Calculations on a hafnium-site vacancy in Sr7Hf(BO3)6 (No. 148) (under the most favorable growth conditions for the defect) with r2SCAN with HSE06 band edges (remark: further charges may be stable) yield a defect formation energy at the valence band maximum (q = -2) of 9.34 eV, a defect formation energy at the valence band maximum (q = -3) of 10.26 eV and a defect formation energy at the valence band maximum (q = -4) of 13.20 eV. As measured, the interface of GaAs with Ge has a conduction band offset of 0.15 eV (in size, 298 K, non-degenerate p-type Ge on non-degenerate GaAs, approximate, derived from built-in voltages). As measured, the interface of Ge with GaAs has a valence band offset of 0.56 eV (in size, film, (110) face, (1x1) GaAs substrate, 17 A epitaxial Ge, XPS). Calculations on GaAs(110) on Ge(110), coincidence cell 2 with r2SCAN+rVV10 (remark: this method missed its lab check) yield a hole barrier from GaAs into Ge of -0.57 eV and an electron barrier from Ge into GaAs of -0.02 eV.